Q: What does r²SCAN give for Y₄Pd₃Ga₁₆ (P4/mmm, No. 123)?
A: The volume of the conventional unit cell is 419.1 Å³ and the number of formula units Z is 1.

Q: What does PBE give for epsilon-FeSi-type nickel monosilicide?
A: The cell volume is 92.25 Å³, the number of formula units Z is 4 and the volume per atom is 11.53 Å³.

Task: estimate the PET-OMAD-S (machine-learned potential) result for Ge₂Si₉C₅ (R3m, No. 160).
Answer: unit cell volume (hexagonal axes, Z = 3) 684.3 Å³ and volume per atom 14.26 Å³

Task: estimate the r²SCAN result for NbMoAl6 (Cmmm).
Answer: volume of the unit cell (Z = 2) 245.0 Å³

Q: What does SevenNet-0 (machine-learned potential) give for SiGa (P63mc) (remark: doubtful: it relaxed to a cell whose proportions differ from the given one's by over 8%)?
A: The unit-cell volume (Z = 2) is 90.06 Å³ and the volume per atom is 22.51 Å³.

Q: What does LDA give for Hg₂Ge₂P₃Bi (C2, No. 5)?
A: The conventional cell volume (Z = 2) is 383.6 Å³.

Task: estimate the SCAN+rVV10 result for WNb (P4₂/mmc, No. 131).
Answer: volume of the conventional unit cell (Z = 4) 134.6 Å³

Task: estimate the MACE-MPA-0 (machine-learned potential) result for ScTiPd₆ (P4/mmm, No. 123).
Answer: unit cell volume 125.9 Å³ and number of formula units Z 1

Task: estimate the r2SCAN+rVV10 result for Th₂FeNiSb₂ (I4̄2d, No. 122).
Answer: cell volume V (24 atoms) 548.4 Å³

Task: estimate the PET-OMAD-S (machine-learned potential) result for GeSi₂ (C2/c, No. 15).
Answer: cell volume V (24 atoms) 499.0 Å³

Task: estimate the rVV10 result for WReS₄ (P6̄m2, No. 187).
Answer: cell volume V 111.4 Å³ and number of formula units Z 1

Task: estimate the MS2 result for AlB2-type manganese diboride.
Answer: conventional cell volume (3 atoms) 23.10 Å³ and volume per atom 7.700 Å³

Task: estimate the r2SCAN+U result for manganese monoxide (MnO) (P2₁/c, No. 14).
Answer: unit cell volume 111.4 Å³ and number of atoms in the cell 8

Q: What does MACE-MPA-0+D3(BJ) (machine-learned potential) give for Sr₄PBr₅ (C2/m, No. 12)?
A: The unit cell volume is 686.5 Å³ and the number of formula units Z is 2.

Q: What does BEEF-vdW give for CaFeCoSi₂ (I4̄m2, No. 119)?
A: The unit cell volume is 152.3 Å³, the number of formula units Z is 2 and the volume per atom is 15.23 Å³.

Task: estimate the r²SCAN result for ZrSnO₄ (P2/c, No. 13).
Answer: cell volume 146.5 Å³ and number of formula units Z 2

Task: estimate the PBE result for Cu₂Ni₃Sn₂ (Cm, No. 8).
Answer: cell volume 216.3 Å³ and number of atoms in the cell 14

Task: estimate the r²SCAN result for SrLaAlHfO₆ (R3, No. 146).
Answer: conventional cell volume (hexagonal axes) 366.9 Å³, number of atoms in the cell 30 and volume per atom 12.23 Å³

Task: estimate the BLYP result for Ba2MoWO8 (I-4).
Answer: cell volume V 436.2 Å³ and number of formula units Z 2

Task: estimate the r²SCAN result for MgZn₃Se₂Te₂ (P3m1, No. 156).
Answer: unit-cell volume 214.0 Å³ and number of formula units Z 1

Q: What does AM05 give for LuTiN₂ (R3̄m, No. 166)?
A: The unit-cell volume (hexagonal axes, Z = 3) is 131.4 Å³.

Q: What does r²SCAN give for MgIrGe (P-62m)?
A: The unit cell volume (Z = 3) is 143.0 Å³.

Task: estimate the r2SCAN+U result for La₁₄Cr₁₄O₃₉ (C2, No. 5).
Answer: unit cell volume (Z = 2) 1640 Å³

Q: What does r2SCAN+U give for lanthanum chromium oxide (LaCrO₃) (R3̄c, No. 167)?
A: The cell volume (hexagonal axes, 30 atoms) is 352.8 Å³ and the volume per atom is 11.76 Å³.